r²SCAN run on HfCoP [Pnma, no. 62] finished: root-mean-square displacement of Hf along one axis at 0 K = 0.027 Å, root-mean-square displacement of Co along one axis at 0 K = 0.038 Å, root-mean-square displacement of P along one axis at 0 K = 0.042 Å
r²SCAN run on CsTeF5 [Pnma] finished: root-mean-square displacement of Cs along one axis at 0 K = 0.053 Å, root-mean-square displacement of Te along one axis at 0 K = 0.045 Å, root-mean-square displacement of F along one axis at 0 K = 0.079 Å
r²SCAN run on Ca3MnN3 [Cmcm, no. 63] finished: root-mean-square displacement of Ca along one axis at 0 K = 0.047 Å, root-mean-square displacement of Mn along one axis at 0 K = 0.038 Å, root-mean-square displacement of N along one axis at 0 K = 0.059 Å
r²SCAN run on BaPt4As6 [C2/c, no. 15] finished: root-mean-square displacement of Ba along one axis at 0 K = 0.039 Å, root-mean-square displacement of Pt along one axis at 0 K = 0.029 Å, root-mean-square displacement of As along one axis at 0 K = 0.035 Å
r²SCAN run on CsCrO3Cl (cesium chlorochromate) [Pnma, no. 62] finished: root-mean-square displacement of Cs along one axis at 0 K = 0.052 Å, root-mean-square displacement of Cr along one axis at 0 K = 0.052 Å, root-mean-square displacement of Cl along one axis at 0 K = 0.071 Å, root-mean-square displacement of O along one axis at 0 K = 0.079 Å
r2SCAN+rVV10 run on Sc2TeS2 [Immm] finished: root-mean-square displacement of Sc along one axis at 0 K = 0.048 Å, root-mean-square displacement of Te along one axis at 0 K = 0.048 Å, root-mean-square displacement of S along one axis at 0 K = 0.051 Å
r²SCAN run on Sc3RhO6 [R-3, no. 148] finished: root-mean-square displacement of Sc along one axis at 0 K = 0.040 Å, root-mean-square displacement of Rh along one axis at 0 K = 0.030 Å, root-mean-square displacement of O along one axis at 0 K = 0.053 Å
r²SCAN run on YCo3Ga2 [P6/mmm, no. 191] finished: root-mean-square displacement of Y along one axis at 0 K = 0.041 Å, root-mean-square displacement of Co along one axis at 0 K = 0.042 Å, root-mean-square displacement of Ga along one axis at 0 K = 0.041 Å
r²SCAN run on SrAl4O7 (strontium dialuminate) [C2/c, no. 15] finished: root-mean-square displacement of Sr along one axis at 0 K = 0.041 Å, root-mean-square displacement of Al along one axis at 0 K = 0.044 Å, root-mean-square displacement of O along one axis at 0 K = 0.057 Å
r²SCAN run on SrS [Pm-3m] finished: root-mean-square displacement of Sr along one axis at 0 K = 0.050 Å, root-mean-square displacement of S along one axis at 0 K = 0.059 Å
r²SCAN run on SrInF5 [C2/c, no. 15] finished: root-mean-square displacement of Sr along one axis at 0 K = 0.041 Å, root-mean-square displacement of In along one axis at 0 K = 0.033 Å, root-mean-square displacement of F along one axis at 0 K = 0.061 Å
r²SCAN run on Y3HfN4 [Cmmm] finished: root-mean-square displacement of Y along one axis at 0 K = 0.032 Å, root-mean-square displacement of Hf along one axis at 0 K = 0.028 Å, root-mean-square displacement of N along one axis at 0 K = 0.054 Å
r²SCAN run on SrGaH5 [Pnma, no. 62] finished: root-mean-square displacement of Sr along one axis at 0 K = 0.047 Å, root-mean-square displacement of Ga along one axis at 0 K = 0.051 Å, root-mean-square displacement of H along one axis at 0 K = 0.156 Å
r²SCAN run on Sr2InF7 [P2_1/c, no. 14] finished: root-mean-square displacement of Sr along one axis at 0 K = 0.040 Å, root-mean-square displacement of In along one axis at 0 K = 0.034 Å, root-mean-square displacement of F along one axis at 0 K = 0.064 Å
r²SCAN run on alpha-yttrium disilicate finished: root-mean-square displacement of Y along one axis at 0 K = 0.037 Å, root-mean-square displacement of Si along one axis at 0 K = 0.040 Å, root-mean-square displacement of O along one axis at 0 K = 0.056 Å
r²SCAN run on K3BiO4 [P-1, no. 2] finished: root-mean-square displacement of K along one axis at 0 K = 0.061 Å, root-mean-square displacement of Bi along one axis at 0 K = 0.032 Å, root-mean-square displacement of O along one axis at 0 K = 0.069 Å
r2SCAN+rVV10 run on monoclinic indium monoselenide [C2/m, no. 12] finished: root-mean-square displacement of In along one axis at 0 K = 0.044 Å, root-mean-square displacement of Se along one axis at 0 K = 0.045 Å
r²SCAN run on SmMg2H7 [P4_12_12, no. 92] finished: root-mean-square displacement of Sm along one axis at 0 K = 0.036 Å, root-mean-square displacement of Mg along one axis at 0 K = 0.057 Å, root-mean-square displacement of H along one axis at 0 K = 0.138 Å
r²SCAN run on ordered NiGe0.75Si0.25 [P2_1/m, no. 11] finished: root-mean-square displacement of Ni along one axis at 0 K = 0.041 Å, root-mean-square displacement of Ge along one axis at 0 K = 0.039 Å, root-mean-square displacement of Si along one axis at 0 K = 0.048 Å
r2SCAN+U run on CuCoF7 [Imma] finished: root-mean-square displacement of Cu along one axis at 0 K = 0.039 Å, root-mean-square displacement of Co along one axis at 0 K = 0.042 Å, root-mean-square displacement of F along one axis at 0 K = 0.067 Å
r²SCAN run on IrTaO4 [I4_1md, no. 109] finished: root-mean-square displacement of Ir along one axis at 0 K = 0.024 Å, root-mean-square displacement of Ta along one axis at 0 K = 0.027 Å, root-mean-square displacement of O along one axis at 0 K = 0.052 Å
r²SCAN run on ZnIr2S4 [Fd-3m, no. 227] finished: root-mean-square displacement of Zn along one axis at 0 K = 0.045 Å, root-mean-square displacement of Ir along one axis at 0 K = 0.026 Å, root-mean-square displacement of S along one axis at 0 K = 0.043 Å
r2SCAN+rVV10 run on Li(O2)4 [P2/m, no. 10] finished: root-mean-square displacement of Li along one axis at 0 K = 0.099 Å, root-mean-square displacement of O along one axis at 0 K = 0.081 Å
r2SCAN+rVV10 run on NaCl-type holmium bismuthide finished: root-mean-square displacement of Ho along one axis at 0 K = 0.036 Å, root-mean-square displacement of Bi along one axis at 0 K = 0.032 Å
r²SCAN run on CrB-type vanadium monoboride [Cmcm, no. 63] finished: root-mean-square displacement of V along one axis at 0 K = 0.033 Å, root-mean-square displacement of B along one axis at 0 K = 0.051 Å
r2SCAN+rVV10 run on ordered Hg0.75Cd0.25Te [P-43m, no. 215] finished: root-mean-square displacement of Hg along one axis at 0 K = 0.050 Å, root-mean-square displacement of Cd along one axis at 0 K = 0.050 Å, root-mean-square displacement of Te along one axis at 0 K = 0.044 Å
r²SCAN run on TlSb4F13 [I-4, no. 82] finished: root-mean-square displacement of Tl along one axis at 0 K = 0.051 Å, root-mean-square displacement of Sb along one axis at 0 K = 0.044 Å, root-mean-square displacement of F along one axis at 0 K = 0.075 Å
r²SCAN run on Ag2SeO4 [Fddd] finished: root-mean-square displacement of Ag along one axis at 0 K = 0.052 Å, root-mean-square displacement of Se along one axis at 0 K = 0.043 Å, root-mean-square displacement of O along one axis at 0 K = 0.074 Å
r2SCAN+rVV10 run on hexagonal Ge2Sb2Te5 [P-3m1] finished: root-mean-square displacement of Ge along one axis at 0 K = 0.050 Å, root-mean-square displacement of Sb along one axis at 0 K = 0.044 Å, root-mean-square displacement of Te along one axis at 0 K = 0.042 Å
r2SCAN+rVV10 run on AgCu2TaSe4 [P-42m, no. 111] finished: root-mean-square displacement of Ag along one axis at 0 K = 0.050 Å, root-mean-square displacement of Cu along one axis at 0 K = 0.050 Å, root-mean-square displacement of Ta along one axis at 0 K = 0.031 Å, root-mean-square displacement of Se along one axis at 0 K = 0.043 Å
r2SCAN+U run on sarcopside-type Ni3(PO4)2 [P21/c] finished: root-mean-square displacement of Ni along one axis at 0 K = 0.040 Å, root-mean-square displacement of P along one axis at 0 K = 0.038 Å, root-mean-square displacement of O along one axis at 0 K = 0.054 Å
r2SCAN+rVV10 run on Ba6Te3Se2S [C2/m, no. 12] finished: root-mean-square displacement of Ba along one axis at 0 K = 0.041 Å, root-mean-square displacement of Te along one axis at 0 K = 0.042 Å, root-mean-square displacement of Se along one axis at 0 K = 0.047 Å, root-mean-square displacement of S along one axis at 0 K = 0.060 Å